monoclinic Ag$_{2}$PO$_{3}$F (space group C2/c) by r2SCAN meta-GGA -> highest lattice vibrational frequency 1148 cm-1, highest Γ-point LO phonon wavenumber 1147 cm-1, average phonon frequency 360 cm-1, equivalent Debye temperature for the first phonon frequency moment 690 K, largest frequency gap in the phonon band structure 227 cm-1, zero-point vibrational energy 66.9 meV atom⁻¹
monoclinic BaCu$_{2}$F$_{8}$ (space group C2) by r2SCAN meta-GGA -> highest lattice vibrational frequency 690 cm-1, highest Γ-point LO phonon wavenumber 686 cm-1, average phonon frequency 276 cm-1, equivalent Debye temperature for the first phonon frequency moment 529 K, largest frequency gap in the phonon band structure 151 cm-1, zero-point vibrational energy 51.2 meV atom⁻¹
apatite-type Ba$_{2}$La$_{3}$Si$_{3}$O$_{12}$F by r2SCAN meta-GGA -> highest lattice vibrational frequency 984 cm-1, highest Γ-point LO phonon wavenumber 984 cm-1, average phonon frequency 376 cm-1, equivalent Debye temperature for the first phonon frequency moment 721 K, largest frequency gap in the phonon band structure 272 cm-1, zero-point vibrational energy 69.9 meV atom⁻¹
MnCrSb2O8 (space group Cmmm) by r2SCAN+U -> highest lattice vibrational frequency 792 cm-1, highest Γ-point LO phonon wavenumber 779 cm-1, average phonon frequency 407 cm-1, equivalent Debye temperature for the first phonon frequency moment 782 K, largest frequency gap in the phonon band structure 18 cm-1, zero-point vibrational energy 75.8 meV atom⁻¹
rhombohedral Ca$_{3}$CoScO$_{6}$ (space group R$\bar{3}$c) by r2SCAN+U -> highest lattice vibrational frequency 674 cm-1, highest Γ-point LO phonon wavenumber 674 cm-1, average phonon frequency 353 cm-1, equivalent Debye temperature for the first phonon frequency moment 676 K, largest frequency gap in the phonon band structure 0 cm-1, zero-point vibrational energy 65.6 meV atom⁻¹
SrGe3S4 (space group Pm) by r2SCAN meta-GGA -> highest lattice vibrational frequency 361 cm-1, highest Γ-point LO phonon wavenumber 361 cm-1, average phonon frequency 172 cm-1, equivalent Debye temperature for the first phonon frequency moment 331 K, largest frequency gap in the phonon band structure 0 cm-1, zero-point vibrational energy 32.1 meV atom⁻¹
CoTaTe2 (space group P3m1) by r2SCAN+rVV10 -> highest lattice vibrational frequency 310 cm-1, highest Γ-point LO phonon wavenumber 310 cm-1, average phonon frequency 159 cm-1, equivalent Debye temperature for the first phonon frequency moment 306 K, largest frequency gap in the phonon band structure 53 cm-1, zero-point vibrational energy 29.6 meV atom⁻¹
monoclinic C$_{12}$H$_{16}$MgO$_{8}$ (space group P2$_{1}$/c) by r2SCAN+rVV10 -> highest lattice vibrational frequency 3383 cm-1, highest Γ-point LO phonon wavenumber 3383 cm-1, average phonon frequency 1123 cm-1, equivalent Debye temperature for the first phonon frequency moment 2154 K, largest frequency gap in the phonon band structure 1307 cm-1, zero-point vibrational energy 208.9 meV atom⁻¹
monoclinic Pd(NO$_{3}$)$_{2}$ (space group P2$_{1}$/c) by r2SCAN+rVV10 -> highest lattice vibrational frequency 1575 cm-1, highest Γ-point LO phonon wavenumber 1572 cm-1, average phonon frequency 571 cm-1, equivalent Debye temperature for the first phonon frequency moment 1095 K, largest frequency gap in the phonon band structure 300 cm-1, zero-point vibrational energy 106.2 meV atom⁻¹
trigonal ZrP$_{2}$O$_{6}$F$_{2}$ (space group P$\bar{3}$m1) by r2SCAN+rVV10 -> highest lattice vibrational frequency 1306 cm-1, highest Γ-point LO phonon wavenumber 1291 cm-1, average phonon frequency 485 cm-1, equivalent Debye temperature for the first phonon frequency moment 930 K, largest frequency gap in the phonon band structure 286 cm-1, zero-point vibrational energy 90.2 meV atom⁻¹
rhombohedral MgHfO$_{3}$ (space group R$\bar{3}$) by r2SCAN meta-GGA -> highest lattice vibrational frequency 718 cm-1, highest Γ-point LO phonon wavenumber 718 cm-1, average phonon frequency 364 cm-1, equivalent Debye temperature for the first phonon frequency moment 699 K, largest frequency gap in the phonon band structure 0 cm-1, zero-point vibrational energy 67.8 meV atom⁻¹
Ni4Ir (space group I4/m) by r2SCAN meta-GGA -> highest lattice vibrational frequency 276 cm-1, average phonon frequency 189 cm-1, equivalent Debye temperature for the first phonon frequency moment 363 K, largest frequency gap in the phonon band structure 0 cm-1, zero-point vibrational energy 35.2 meV atom⁻¹, heat capacity per unit mass at constant volume and 298 K 0.271 J g⁻¹ K⁻¹
monoclinic YAu$_{2}$(SO$_{4}$)$_{4}$ (space group C2/m) by r2SCAN meta-GGA -> highest lattice vibrational frequency 1323 cm-1, highest Γ-point LO phonon wavenumber 1282 cm-1, average phonon frequency 498 cm-1, equivalent Debye temperature for the first phonon frequency moment 956 K, largest frequency gap in the phonon band structure 195 cm-1, zero-point vibrational energy 92.7 meV atom⁻¹
orthorhombic Fe$_{4}$TeSe$_{3}$ (space group Amm2) by r2SCAN+rVV10 (remark: may be too low, without LO-TO splitting) -> highest lattice vibrational frequency 278 cm-1
rhombohedral RbNdSe$_{2}$ (space group R$\bar{3}$m) by r2SCAN+rVV10 -> highest lattice vibrational frequency 199 cm-1, highest Γ-point LO phonon wavenumber 199 cm-1, average phonon frequency 110 cm-1, equivalent Debye temperature for the first phonon frequency moment 211 K, largest frequency gap in the phonon band structure 0 cm-1, zero-point vibrational energy 20.4 meV atom⁻¹
chalcopyrite-ordered InGaAs$_{2}$ by r2SCAN+rVV10 -> highest lattice vibrational frequency 275 cm-1, highest Γ-point LO phonon wavenumber 275 cm-1, average phonon frequency 164 cm-1, equivalent Debye temperature for the first phonon frequency moment 315 K, largest frequency gap in the phonon band structure 6 cm-1, zero-point vibrational energy 30.5 meV atom⁻¹ [experimental value: Ga0.5In0.5As (alloy, F-43m): zone-centre LO phonon = 33.8 meV (film, 300 K, GaAs-like mode, infrared reflection)]
triclinic BaSb$_{2}$F$_{12}$ (space group P$\bar{1}$) by r2SCAN+rVV10 -> highest lattice vibrational frequency 722 cm-1, highest Γ-point LO phonon wavenumber 722 cm-1, average phonon frequency 298 cm-1, equivalent Debye temperature for the first phonon frequency moment 571 K, largest frequency gap in the phonon band structure 155 cm-1, zero-point vibrational energy 55.3 meV atom⁻¹
orthorhombic Cu$_{2}$O$_{3}$ (space group Cmmm) by r2SCAN meta-GGA (remark: may be too low, without LO-TO splitting) -> highest lattice vibrational frequency 752 cm-1
kesterite Ag$_{2}$ZnSnS$_{4}$ by r2SCAN meta-GGA -> highest lattice vibrational frequency 363 cm-1, highest Γ-point LO phonon wavenumber 362 cm-1, average phonon frequency 178 cm-1, equivalent Debye temperature for the first phonon frequency moment 341 K, largest frequency gap in the phonon band structure 37 cm-1, zero-point vibrational energy 33.0 meV atom⁻¹
triclinic Hg$_{2}$NpO$_{4}$ (space group P$\bar{1}$) by r2SCAN+rVV10 -> highest lattice vibrational frequency 704 cm-1, highest Γ-point LO phonon wavenumber 704 cm-1, average phonon frequency 251 cm-1, equivalent Debye temperature for the first phonon frequency moment 482 K, largest frequency gap in the phonon band structure 0 cm-1, zero-point vibrational energy 46.8 meV atom⁻¹
rhombohedral SrCeN$_{2}$ (space group R$\bar{3}$m) by r2SCAN meta-GGA -> highest lattice vibrational frequency 514 cm-1, highest Γ-point LO phonon wavenumber 509 cm-1, average phonon frequency 228 cm-1, equivalent Debye temperature for the first phonon frequency moment 437 K, largest frequency gap in the phonon band structure 0 cm-1, zero-point vibrational energy 42.4 meV atom⁻¹
Cu1 H3 O7 S1 Tb1 (space group Pnma, no. 62) by r2SCAN meta-GGA -> highest lattice vibrational frequency 3737 cm-1, average phonon frequency 724 cm-1, equivalent Debye temperature for the first phonon frequency moment 1388 K, largest frequency gap in the phonon band structure 2331 cm-1, zero-point vibrational energy 134.6 meV atom⁻¹, heat capacity per unit mass at constant volume and 298 K 0.531 J g⁻¹ K⁻¹
rhombohedral BaC$_{2}$O$_{2}$N$_{2}$ (space group R$\bar{3}$c) by r2SCAN meta-GGA -> highest lattice vibrational frequency 1568 cm-1, highest Γ-point LO phonon wavenumber 1568 cm-1, average phonon frequency 635 cm-1, equivalent Debye temperature for the first phonon frequency moment 1218 K, largest frequency gap in the phonon band structure 164 cm-1, zero-point vibrational energy 118.1 meV atom⁻¹
C6H15BrN3NaO3 (space group P31c) by r2SCAN+rVV10 -> highest lattice vibrational frequency 3524 cm-1, highest Γ-point LO phonon wavenumber 3524 cm-1, average phonon frequency 1208 cm-1, equivalent Debye temperature for the first phonon frequency moment 2317 K, largest frequency gap in the phonon band structure 1372 cm-1, zero-point vibrational energy 224.6 meV atom⁻¹
ZrW2 (space group Fd-3m) by r2SCAN meta-GGA -> highest lattice vibrational frequency 257 cm-1, average phonon frequency 160 cm-1, equivalent Debye temperature for the first phonon frequency moment 307 K, largest frequency gap in the phonon band structure 0 cm-1, zero-point vibrational energy 29.7 meV atom⁻¹, heat capacity per unit mass at constant volume and 298 K 0.155 J g⁻¹ K⁻¹
γ′-GaSe (space group R-3m) by r2SCAN+rVV10 -> highest lattice vibrational frequency 311 cm-1, average phonon frequency 163 cm-1, equivalent Debye temperature for the first phonon frequency moment 313 K, largest frequency gap in the phonon band structure 45 cm-1, zero-point vibrational energy 30.4 meV atom⁻¹, heat capacity per unit mass at constant volume and 298 K 0.315 J g⁻¹ K⁻¹ [experimental value: GaSe (hexagonal, P63/mmc): Debye temperature = 190 K (at 0 K)]
C4H6CdO2S4 (space group C2/c) by r2SCAN+rVV10 -> highest lattice vibrational frequency 3154 cm-1, average phonon frequency 898 cm-1, equivalent Debye temperature for the first phonon frequency moment 1722 K, largest frequency gap in the phonon band structure 1540 cm-1, zero-point vibrational energy 166.9 meV atom⁻¹, heat capacity per unit mass at constant volume and 298 K 0.675 J g⁻¹ K⁻¹
cubic Sr$_{3}$Ir$_{4}$Sn$_{4}$ (space group I$\bar{4}$3m) by r2SCAN meta-GGA -> highest lattice vibrational frequency 236 cm-1, average phonon frequency 122 cm-1, equivalent Debye temperature for the first phonon frequency moment 234 K, largest frequency gap in the phonon band structure 53 cm-1, zero-point vibrational energy 22.7 meV atom⁻¹, heat capacity per unit mass at constant volume and 298 K 0.176 J g⁻¹ K⁻¹
NiAl2O4 (space group P4122) by r2SCAN+U -> highest lattice vibrational frequency 838 cm-1, highest Γ-point LO phonon wavenumber 837 cm-1, average phonon frequency 456 cm-1, equivalent Debye temperature for the first phonon frequency moment 874 K, largest frequency gap in the phonon band structure 0 cm-1, zero-point vibrational energy 84.8 meV atom⁻¹
LaCu (space group Pnma) by r2SCAN meta-GGA -> highest lattice vibrational frequency 159 cm-1, average phonon frequency 97 cm-1, equivalent Debye temperature for the first phonon frequency moment 187 K, largest frequency gap in the phonon band structure 0 cm-1, zero-point vibrational energy 18.1 meV atom⁻¹, heat capacity per unit mass at constant volume and 298 K 0.241 J g⁻¹ K⁻¹
olivine-type Mg$_{2}$SiSe$_{4}$ by r2SCAN meta-GGA -> highest lattice vibrational frequency 472 cm-1, highest Γ-point LO phonon wavenumber 471 cm-1, average phonon frequency 193 cm-1, equivalent Debye temperature for the first phonon frequency moment 371 K, largest frequency gap in the phonon band structure 91 cm-1, zero-point vibrational energy 36.0 meV atom⁻¹
orthorhombic IrAsSe (space group Pca2$_{1}$) by r2SCAN meta-GGA -> highest lattice vibrational frequency 299 cm-1, highest Γ-point LO phonon wavenumber 299 cm-1, average phonon frequency 201 cm-1, equivalent Debye temperature for the first phonon frequency moment 385 K, largest frequency gap in the phonon band structure 0 cm-1, zero-point vibrational energy 37.3 meV atom⁻¹